Calculated properties

* KMgP [P4/nmm]: r²SCAN+rVV10 electron Fröhlich coupling constant α 0.86, Eb of the large electron polaron 30.0 meV, dimensionless Fröhlich parameter α (holes) 2.01, Fröhlich polaron binding energy for holes 70.2 meV, ⟨ħω_LO⟩ 35 meV, ε_static (polaron model input) 10.0
* NaSnBr3 [R3c]: r²SCAN+rVV10 electron Fröhlich coupling constant α 5.16, Eb of the large electron polaron 106.0 meV, dimensionless Fröhlich parameter α (holes) 4.42, Fröhlich polaron binding energy for holes 89.6 meV, ⟨ħω_LO⟩ 19 meV, ε_static (polaron model input) 21.1
* BaIn2Te4 [I-4]: r²SCAN+rVV10 electron Fröhlich coupling constant α 0.76, Eb of the large electron polaron 13.2 meV, dimensionless Fröhlich parameter α (holes) 1.36, Fröhlich polaron binding energy for holes 24.0 meV, ε_static (polaron model input) 11.2, ⟨ħω_LO⟩ 17 meV
* Sr2CaP2 [Cmc21]: DFT-r2SCAN electron Fröhlich coupling constant α 1.34, Eb of the large electron polaron 41.7 meV, dimensionless Fröhlich parameter α (holes) 1.71, Fröhlich polaron binding energy for holes 53.5 meV, high-frequency dielectric constant ε∞ used in the polaron model 6.35, ε_static (polaron model input) 14.8
* tetragonal scheelite BiVO4: DFT-r2SCAN electron Fröhlich coupling constant α 3.03, Eb of the large electron polaron 157.7 meV
* LuBi2O4Br [P4/mmm]: DFT-r2SCAN electron Fröhlich coupling constant α 1.37, Eb of the large electron polaron 60.6 meV, ⟨ħω_LO⟩ 44 meV, high-frequency dielectric constant ε∞ used in the polaron model 5.39, ε_static (polaron model input) 22.9
* Ba2LuSbO6 [Fm-3m]: DFT-r2SCAN electron Fröhlich coupling constant α 1.93, Eb of the large electron polaron 112.4 meV, dimensionless Fröhlich parameter α (holes) 5.06, Fröhlich polaron binding energy for holes 308.9 meV, high-frequency dielectric constant ε∞ used in the polaron model 4.03, ε_static (polaron model input) 20.3
* AuReO4 [Cmcm]: DFT-r2SCAN electron Fröhlich coupling constant α 1.47, Eb of the large electron polaron 81.1 meV, dimensionless Fröhlich parameter α (holes) 1.06, Fröhlich polaron binding energy for holes 58.8 meV
* Rb2BeSe2 [Ibam]: r²SCAN+rVV10 electron Fröhlich coupling constant α 1.56, Eb of the large electron polaron 39.5 meV, dimensionless Fröhlich parameter α (holes) 3.75, Fröhlich polaron binding energy for holes 94.9 meV, ⟨ħω_LO⟩ 25 meV, ε_static (polaron model input) 7.1
* ZnPtO3 [R-3]: DFT-r2SCAN electron Fröhlich coupling constant α 1.41, Eb of the large electron polaron 68.2 meV, dimensionless Fröhlich parameter α (holes) 1.71, Fröhlich polaron binding energy for holes 81.1 meV, ⟨ħω_LO⟩ 47 meV, high-frequency dielectric constant ε∞ used in the polaron model 6.67
* Li2ZrN2 [P-3m1]: DFT-r2SCAN electron Fröhlich coupling constant α 1.69, Eb of the large electron polaron 126.7 meV, dimensionless Fröhlich parameter α (holes) 1.38, Fröhlich polaron binding energy for holes 102.8 meV, ⟨ħω_LO⟩ 73 meV, high-frequency dielectric constant ε∞ used in the polaron model 6.81
* Si2O3Te [Ima2]: DFT-r2SCAN electron Fröhlich coupling constant α 1.06, Eb of the large electron polaron 89.3 meV, dimensionless Fröhlich parameter α (holes) 2.90, Fröhlich polaron binding energy for holes 254.6 meV, ⟨ħω_LO⟩ 84 meV, high-frequency dielectric constant ε∞ used in the polaron model 3.02
* KGeIF2 [P21/m]: DFT-r2SCAN electron Fröhlich coupling constant α 5.36, Eb of the large electron polaron 134.1 meV, dimensionless Fröhlich parameter α (holes) 7.81, ⟨ħω_LO⟩ 23 meV, high-frequency dielectric constant ε∞ used in the polaron model 3.02, ε_static (polaron model input) 6.6
* Rb2PoBr6 [I4/m]: r²SCAN+rVV10 electron Fröhlich coupling constant α 2.94, Eb of the large electron polaron 46.1 meV, dimensionless Fröhlich parameter α (holes) 5.16, Fröhlich polaron binding energy for holes 85.3 meV, ⟨ħω_LO⟩ 15 meV, ε_static (polaron model input) 7.3
* CaAl2C2 [P-3m1]: DFT-r2SCAN electron Fröhlich coupling constant α 0.70, Eb of the large electron polaron 49.7 meV, dimensionless Fröhlich parameter α (holes) 0.84, Fröhlich polaron binding energy for holes 59.8 meV, ⟨ħω_LO⟩ 70 meV, high-frequency dielectric constant ε∞ used in the polaron model 7.98
* SnF4 [R3m]: DFT-r2SCAN electron Fröhlich coupling constant α 3.04, Eb of the large electron polaron 160.3 meV, dimensionless Fröhlich parameter α (holes) 12.80, ⟨ħω_LO⟩ 51 meV, high-frequency dielectric constant ε∞ used in the polaron model 2.51, ε_static (polaron model input) 8.3
* BaMg2P2 [P-3m1]: r²SCAN+rVV10 electron Fröhlich coupling constant α 0.97, Eb of the large electron polaron 34.6 meV, dimensionless Fröhlich parameter α (holes) 1.09, Fröhlich polaron binding energy for holes 39.1 meV, ⟨ħω_LO⟩ 35 meV, ε_static (polaron model input) 14.0
* RbCa4P3 [R-3m]: r²SCAN+rVV10 electron Fröhlich coupling constant α 2.66, Eb of the large electron polaron 76.0 meV, dimensionless Fröhlich parameter α (holes) 3.46, Fröhlich polaron binding energy for holes 98.4 meV, ⟨ħω_LO⟩ 28 meV, ε_static (polaron model input) 11.5
* PoBr2 [P21/c]: r²SCAN+rVV10 electron Fröhlich coupling constant α 1.90, Eb of the large electron polaron 33.3 meV, dimensionless Fröhlich parameter α (holes) 2.26, Fröhlich polaron binding energy for holes 41.2 meV, ⟨ħω_LO⟩ 18 meV, ε_static (polaron model input) 15.5
* cubic perovskite AgZnF3: DFT-r2SCAN electron Fröhlich coupling constant α 4.89, Eb of the large electron polaron 158.9 meV, dimensionless Fröhlich parameter α (holes) 10.66, ⟨ħω_LO⟩ 30 meV, high-frequency dielectric constant ε∞ used in the polaron model 2.85